formula; symmetry; method; remark; net moment [μB/formula unit]
CoNb2O6; P42/mnm, tetragonal; PBE+U; other calculations of this phase find no net moment; 3.00
KBaRh4As4; Cmmm, orthorhombic; DFT (r2SCAN); -; 0.00
FeCo5; Cmmm, orthorhombic; revTPSS; -; 10.9
KFeBO4; P21/c, monoclinic; r2SCAN+U; -; 0.00
CaMnRuSi2; I-4m2, tetragonal; DFT (r2SCAN); another spin order may be lower; 2.77
YMgO; Cmce, orthorhombic; DFT (r2SCAN); -; 0.00
Ni3Sc2S6; P-31m, trigonal; DFT (r2SCAN); -; 0.00
LaAu3Si; I4mm; DFT (r2SCAN); -; 0.00
Ta6W3Mo; P21/m, monoclinic; DFT (r2SCAN); -; 0.00
CaAlGeH; P3m1; hybrid DFT (HSE06); -; 0.00
TiReS3Se; P3m1, trigonal; rVV10; another spin order may be lower; 0.64
BaAg2PuCl8; P-1, triclinic; r2SCAN+U; -; 4.00
Sr2MoO4; Cmce; r2SCAN+U; -; 0.00
YFe3Pt2; P6/mmm, hexagonal; DFT-PBE; -; 0.00
WReF8; P4/mmm, tetragonal; hybrid DFT (HSE06); -; 0.00
LiZr2OsCu2; P-3m1, trigonal; DFT (r2SCAN); -; 0.00
Y5Tl3; P63/mcm, hexagonal; r2SCAN+rVV10; -; 0.00
LuRu; Pm-3m, cubic; DFT (LDA); -; 0.00
MnCoPt6; P4mm, tetragonal; DFT-PBEsol; -; 0.00
ilmenite NiTiO3; R-3, rhombohedral; revTPSS; in its own antiferromagnetic order; 0.00
Ta2Mo; I4/mmm, tetragonal; r2SCAN+rVV10; -; 0.00
FeCoAl2; P4/mmm, tetragonal; DFT (r2SCAN); -; 0.83
MnRh4CuGa2; P4/mmm; rMS-RPBEl; other calculations of this phase find no net moment; 4.03
Tm2Mg3S5; R-3m, rhombohedral; DFT-PBE; 4f moments left out; 0.00
CsGdS2; R-3m; DFT-PBEsol; other calculations of this phase find no net moment; 7.0
MnFe4Pt3Ni4; Pmmm, orthorhombic; DFT (r2SCAN); another spin order may be lower; 20.78
AgSb2S3Cl; P21/m, monoclinic; r2SCAN+rVV10; -; 0.00
Pr3Ga5O12; Ia-3d, cubic; DFT (r2SCAN); 4f moments left out; 0.00
NbCrPt6; P4/mmm, tetragonal; DFT (r2SCAN); -; 3.71
Fe20Pd3As6; Fm-3m, cubic; DFT-PBE; another spin order may be lower; 45.73
Gd2BiO2; I4/mmm; PBEsol+U; other calculations of this phase find no net moment; 14.01
Ir2ZnSi; Fm-3m; DFT (r2SCAN); -; 0.00